At the r2SCAN0 level, Be [P63/mmc, #194] (remark: the same as without the splitting, since it has no polar mode) shows a highest phonon at Γ with LO-TO splitting of 727 cm⁻¹.
According to r2SCAN+D3, rock-salt CaS has a highest phonon at Γ with LO-TO splitting of 357 cm⁻¹ and a LO phonon at Γ of 357 cm⁻¹. Experimentally, it has a zone-centre LO phonon of 342 cm⁻¹.
According to LDA, Cs2SO4 [Pnma] has a highest phonon at Γ with LO-TO splitting of 1154 cm⁻¹.